DFT results

Q: What does r2SCAN+rVV10 give for amorphous Al63Sr21K16 oxide (remark: a learned potential made the glass; this method failed its lab check; its conductivities tend to be low)?
A: The Allen-Feldman thermal conductivity (100 K) is 0.410 W/(m K), the Allen-Feldman thermal conductivity (150 K) is 0.564 W/(m K), the Allen-Feldman thermal conductivity (200 K) is 0.669 W/(m K), the Allen-Feldman thermal conductivity (250 K) is 0.744 W/(m K), the Allen-Feldman thermal conductivity (400 K) is 0.867 W/(m K) and the Allen-Feldman thermal conductivity (500 K) is 0.907 W/(m K).

Q: What does r2SCAN+rVV10 give for glassy Ge₄₁As₂₀Te₃₁Se₈ (remark: a learned potential made the glass; this method failed its lab check; its conductivities tend to be low)?
A: The Allen-Feldman thermal conductivity (100 K) is 0.151 W/(m K), the Allen-Feldman thermal conductivity (150 K) is 0.159 W/(m K), the Allen-Feldman thermal conductivity (200 K) is 0.163 W/(m K), the Allen-Feldman thermal conductivity (250 K) is 0.164 W/(m K), the Allen-Feldman thermal conductivity (400 K) is 0.166 W/(m K) and the Allen-Feldman thermal conductivity (500 K) is 0.167 W/(m K).

Task: estimate the r2SCAN+rVV10 result for amorphous Sb24Ge8S68 (remark: a learned potential made the glass; this method failed its lab check; its conductivities tend to be low).
Answer: Allen-Feldman thermal conductivity (600 K) 0.185 W/(m K)

Task: estimate the r2SCAN+rVV10 result for glassy Si₀.₆₆Ca₀.₃₄O₁.₀₈₇N₀.₃₈₂ (remark: a learned potential made the glass; this method failed its lab check; its conductivities tend to be low).
Answer: Allen-Feldman thermal conductivity (600 K) 1.07 W/(m K)

Q: What does r2SCAN+rVV10 give for glassy 50Nb₂O₅–13.9La₂O₃–19.7TiO₂–16.4SiO₂ (mol%) (remark: a learned potential made the glass; this method failed its lab check; its conductivities tend to be low)?
A: The Allen-Feldman thermal conductivity (100 K) is 0.388 W/(m K), the Allen-Feldman thermal conductivity (150 K) is 0.530 W/(m K), the Allen-Feldman thermal conductivity (200 K) is 0.630 W/(m K), the Allen-Feldman thermal conductivity (250 K) is 0.703 W/(m K), the Allen-Feldman thermal conductivity (400 K) is 0.827 W/(m K) and the Allen-Feldman thermal conductivity (500 K) is 0.868 W/(m K).

Q: What does r2SCAN+rVV10 give for amorphous Ti77Hf23 oxide (remark: a learned potential made the glass; this method failed its lab check; its conductivities tend to be low)?
A: The Allen-Feldman thermal conductivity (600 K) is 1.28 W/(m K).

Task: estimate the r2SCAN+rVV10 result for glassy 25.8Al₂O₃–42.8HfO₂–31.4SiO₂ (mol%) (remark: a learned potential made the glass; this method failed its lab check; its conductivities tend to be low).
Answer: Allen-Feldman thermal conductivity (100 K) 0.351 W/(m K), Allen-Feldman thermal conductivity (150 K) 0.509 W/(m K), Allen-Feldman thermal conductivity (200 K) 0.631 W/(m K), Allen-Feldman thermal conductivity (250 K) 0.723 W/(m K), Allen-Feldman thermal conductivity (400 K) 0.883 W/(m K) and Allen-Feldman thermal conductivity (500 K) 0.937 W/(m K)

Q: What does r2SCAN+rVV10 give for amorphous Si36H27B21N16 at 2.413 g/cm³ (remark: a learned potential made the glass; this method failed its lab check; its conductivities tend to be low)?
A: The Allen-Feldman thermal conductivity (600 K) is 0.873 W/(m K).

Task: estimate the r2SCAN+rVV10 result for glassy Ge₄₄Se₄₄Te₁₂ (remark: a learned potential made the glass; this method failed its lab check; its conductivities tend to be low).
Answer: Allen-Feldman thermal conductivity (600 K) 0.176 W/(m K)

Q: What does r2SCAN+rVV10 give for glassy La₀.₅₈Hf₀.₄₂O₁.₀₄₁N₀.₄₄₆ (remark: a learned potential made the glass; this method failed its lab check; its conductivities tend to be low)?
A: The Allen-Feldman thermal conductivity (100 K) is 0.411 W/(m K), the Allen-Feldman thermal conductivity (150 K) is 0.538 W/(m K), the Allen-Feldman thermal conductivity (200 K) is 0.625 W/(m K), the Allen-Feldman thermal conductivity (250 K) is 0.684 W/(m K), the Allen-Feldman thermal conductivity (400 K) is 0.772 W/(m K) and the Allen-Feldman thermal conductivity (500 K) is 0.798 W/(m K).

Q: What does r2SCAN+rVV10 give for glassy 42.9La₂O₃–50TiO₂–7.1SiO₂ (mol%) (remark: a learned potential made the glass; this method failed its lab check; its conductivities tend to be low)?
A: The Allen-Feldman thermal conductivity (100 K) is 0.408 W/(m K), the Allen-Feldman thermal conductivity (150 K) is 0.549 W/(m K), the Allen-Feldman thermal conductivity (200 K) is 0.649 W/(m K), the Allen-Feldman thermal conductivity (250 K) is 0.719 W/(m K), the Allen-Feldman thermal conductivity (400 K) is 0.828 W/(m K) and the Allen-Feldman thermal conductivity (500 K) is 0.861 W/(m K).

Q: What does r2SCAN+rVV10 give for glassy C₉₅Si₅ (3.284 g/cc) (remark: a learned potential made the glass; this method failed its lab check; its conductivities tend to be low)?
A: The Allen-Feldman thermal conductivity (100 K) is 0.427 W/(m K), the Allen-Feldman thermal conductivity (150 K) is 0.851 W/(m K), the Allen-Feldman thermal conductivity (200 K) is 1.30 W/(m K), the Allen-Feldman thermal conductivity (250 K) is 1.73 W/(m K), the Allen-Feldman thermal conductivity (400 K) is 2.68 W/(m K) and the Allen-Feldman thermal conductivity (500 K) is 3.07 W/(m K).

Task: estimate the r2SCAN+rVV10 result for glassy Ge₄₆As₁₇Te₂₄Se₁₃ (remark: a learned potential made the glass; this method failed its lab check; its conductivities tend to be low).
Answer: Allen-Feldman thermal conductivity (100 K) 0.162 W/(m K), Allen-Feldman thermal conductivity (150 K) 0.172 W/(m K), Allen-Feldman thermal conductivity (200 K) 0.177 W/(m K), Allen-Feldman thermal conductivity (250 K) 0.179 W/(m K), Allen-Feldman thermal conductivity (400 K) 0.181 W/(m K) and Allen-Feldman thermal conductivity (500 K) 0.182 W/(m K)

Task: estimate the r2SCAN+rVV10 result for glassy 66.3HfO₂–10.5Al₂O₃–17.7ZrO₂–5.5TiO₂ (mol%) (remark: a learned potential made the glass; this method failed its lab check; its conductivities tend to be low).
Answer: Allen-Feldman thermal conductivity (100 K) 0.394 W/(m K), Allen-Feldman thermal conductivity (150 K) 0.559 W/(m K), Allen-Feldman thermal conductivity (200 K) 0.689 W/(m K), Allen-Feldman thermal conductivity (250 K) 0.786 W/(m K), Allen-Feldman thermal conductivity (400 K) 0.948 W/(m K) and Allen-Feldman thermal conductivity (500 K) 0.999 W/(m K)

Q: What does r2SCAN+rVV10 give for glassy 53.8Ta₂O₅–46.2ZrO₂ (mol%) (remark: a learned potential made the glass; this method failed its lab check; its conductivities tend to be low)?
A: The Allen-Feldman thermal conductivity (100 K) is 0.382 W/(m K), the Allen-Feldman thermal conductivity (150 K) is 0.523 W/(m K), the Allen-Feldman thermal conductivity (200 K) is 0.625 W/(m K), the Allen-Feldman thermal conductivity (250 K) is 0.700 W/(m K), the Allen-Feldman thermal conductivity (400 K) is 0.827 W/(m K) and the Allen-Feldman thermal conductivity (500 K) is 0.868 W/(m K).

Task: estimate the r2SCAN+rVV10 result for amorphous Si54H46 at 1.704 g/cm³ (remark: a learned potential made the glass; this method failed its lab check; its conductivities tend to be low).
Answer: Allen-Feldman thermal conductivity (600 K) 0.458 W/(m K)

Task: estimate the r2SCAN+rVV10 result for glassy C₅₁H₄₉ (2.213 g/cc) (remark: a learned potential made the glass; the glass is under strong stress; this method failed its lab check; its conductivities tend to be low).
Answer: Allen-Feldman thermal conductivity (600 K) 1.91 W/(m K)

Task: estimate the r2SCAN+rVV10 result for glassy Ge₃₆As₂₀Se₂₅Te₁₉ (remark: a learned potential made the glass; this method failed its lab check; its conductivities tend to be low).
Answer: Allen-Feldman thermal conductivity (100 K) 0.143 W/(m K), Allen-Feldman thermal conductivity (150 K) 0.152 W/(m K), Allen-Feldman thermal conductivity (200 K) 0.155 W/(m K), Allen-Feldman thermal conductivity (250 K) 0.157 W/(m K), Allen-Feldman thermal conductivity (400 K) 0.159 W/(m K) and Allen-Feldman thermal conductivity (500 K) 0.160 W/(m K)

Q: What does r2SCAN+rVV10 give for glassy Si₉₁O₉ (2.335 g/cc) (remark: a learned potential made the glass; this method failed its lab check; its conductivities tend to be low)?
A: The Allen-Feldman thermal conductivity (100 K) is 0.453 W/(m K), the Allen-Feldman thermal conductivity (150 K) is 0.596 W/(m K), the Allen-Feldman thermal conductivity (200 K) is 0.676 W/(m K), the Allen-Feldman thermal conductivity (250 K) is 0.723 W/(m K), the Allen-Feldman thermal conductivity (400 K) is 0.785 W/(m K) and the Allen-Feldman thermal conductivity (500 K) is 0.801 W/(m K).

Q: What does r2SCAN+rVV10 give for glassy 42.2HfO₂–20.5Lu₂O₃–37.3ZrO₂ (mol%) (remark: a learned potential made the glass; this method failed its lab check; its conductivities tend to be low)?
A: The Allen-Feldman thermal conductivity (100 K) is 0.400 W/(m K), the Allen-Feldman thermal conductivity (150 K) is 0.555 W/(m K), the Allen-Feldman thermal conductivity (200 K) is 0.671 W/(m K), the Allen-Feldman thermal conductivity (250 K) is 0.754 W/(m K), the Allen-Feldman thermal conductivity (400 K) is 0.883 W/(m K) and the Allen-Feldman thermal conductivity (500 K) is 0.922 W/(m K).

Q: What does r2SCAN+rVV10 give for glassy Sb₁₂Te₈₈ (remark: a learned potential made the glass; this method failed its lab check; its conductivities tend to be low)?
A: The Allen-Feldman thermal conductivity (100 K) is 0.148 W/(m K), the Allen-Feldman thermal conductivity (150 K) is 0.154 W/(m K), the Allen-Feldman thermal conductivity (200 K) is 0.156 W/(m K), the Allen-Feldman thermal conductivity (250 K) is 0.157 W/(m K), the Allen-Feldman thermal conductivity (400 K) is 0.158 W/(m K) and the Allen-Feldman thermal conductivity (500 K) is 0.158 W/(m K).

Task: estimate the r2SCAN+rVV10 result for glassy 41.6HfO₂–19.5La₂O₃–28.6SiO₂–10.4Al₂O₃ (mol%) (remark: a learned potential made the glass; this method failed its lab check; its conductivities tend to be low).
Answer: Allen-Feldman thermal conductivity (600 K) 0.793 W/(m K)

Q: What does r2SCAN+rVV10 give for glassy 88.7Ta₂O₅–11.3HfO₂ (mol%) (remark: a learned potential made the glass; this method failed its lab check; its conductivities tend to be low)?
A: The Allen-Feldman thermal conductivity (600 K) is 0.779 W/(m K).

Task: estimate the r2SCAN+rVV10 result for amorphous Si91Al9 oxynitride with 73% N (remark: a learned potential made the glass; this method failed its lab check; its conductivities tend to be low).
Answer: Allen-Feldman thermal conductivity (100 K) 0.493 W/(m K), Allen-Feldman thermal conductivity (150 K) 0.799 W/(m K), Allen-Feldman thermal conductivity (200 K) 1.04 W/(m K), Allen-Feldman thermal conductivity (250 K) 1.22 W/(m K), Allen-Feldman thermal conductivity (400 K) 1.53 W/(m K) and Allen-Feldman thermal conductivity (500 K) 1.65 W/(m K)

Task: estimate the r2SCAN+rVV10 result for glassy N₅₃.₅Si₄₆.₅ (2.68 g/cc) (remark: a learned potential made the glass; this method failed its lab check; its conductivities tend to be low).
Answer: Allen-Feldman thermal conductivity (600 K) 1.52 W/(m K)

Q: What does r2SCAN+rVV10 give for glassy Ge₃₅S₅₀Te₁₅ (remark: a learned potential made the glass; this method failed its lab check; its conductivities tend to be low)?
A: The Allen-Feldman thermal conductivity (100 K) is 0.155 W/(m K), the Allen-Feldman thermal conductivity (150 K) is 0.171 W/(m K), the Allen-Feldman thermal conductivity (200 K) is 0.179 W/(m K), the Allen-Feldman thermal conductivity (250 K) is 0.184 W/(m K), the Allen-Feldman thermal conductivity (400 K) is 0.190 W/(m K) and the Allen-Feldman thermal conductivity (500 K) is 0.192 W/(m K).

Task: estimate the r2SCAN+rVV10 result for glassy 78HfO₂–22La₂O₃ (mol%) (remark: a learned potential made the glass; this method failed its lab check; its conductivities tend to be low).
Answer: Allen-Feldman thermal conductivity (100 K) 0.412 W/(m K), Allen-Feldman thermal conductivity (150 K) 0.556 W/(m K), Allen-Feldman thermal conductivity (200 K) 0.660 W/(m K), Allen-Feldman thermal conductivity (250 K) 0.733 W/(m K), Allen-Feldman thermal conductivity (400 K) 0.845 W/(m K) and Allen-Feldman thermal conductivity (500 K) 0.878 W/(m K)

Task: estimate the r2SCAN+rVV10 result for glassy 52.6SnO₂–16.7Al₂O₃–11.5In₂O₃–19.2ZnO (mol%) (remark: a learned potential made the glass; this method failed its lab check; its conductivities tend to be low).
Answer: Allen-Feldman thermal conductivity (100 K) 0.406 W/(m K), Allen-Feldman thermal conductivity (150 K) 0.553 W/(m K), Allen-Feldman thermal conductivity (200 K) 0.659 W/(m K), Allen-Feldman thermal conductivity (250 K) 0.735 W/(m K), Allen-Feldman thermal conductivity (400 K) 0.856 W/(m K) and Allen-Feldman thermal conductivity (500 K) 0.893 W/(m K)

Task: estimate the r2SCAN+rVV10 result for glassy As₄₂Ge₁₈Te₄₀ (remark: a learned potential made the glass; this method failed its lab check; its conductivities tend to be low).
Answer: Allen-Feldman thermal conductivity (100 K) 0.125 W/(m K), Allen-Feldman thermal conductivity (150 K) 0.131 W/(m K), Allen-Feldman thermal conductivity (200 K) 0.134 W/(m K), Allen-Feldman thermal conductivity (250 K) 0.135 W/(m K), Allen-Feldman thermal conductivity (400 K) 0.136 W/(m K) and Allen-Feldman thermal conductivity (500 K) 0.137 W/(m K)

Task: estimate the r2SCAN+rVV10 result for amorphous Ge32S38Te18Se12 (remark: a learned potential made the glass; this method failed its lab check; its conductivities tend to be low).
Answer: Allen-Feldman thermal conductivity (600 K) 0.154 W/(m K)

Task: estimate the r2SCAN+rVV10 result for glassy As₄₂Ge₁₃Te₂₅Se₂₀ (remark: a learned potential made the glass; this method failed its lab check; its conductivities tend to be low).
Answer: Allen-Feldman thermal conductivity (600 K) 0.145 W/(m K)

Q: What does r2SCAN+rVV10 give for glassy C₉₅B₅ (3.021 g/cc) (remark: a learned potential made the glass; this method failed its lab check; its conductivities tend to be low)?
A: The Allen-Feldman thermal conductivity (600 K) is 3.50 W/(m K).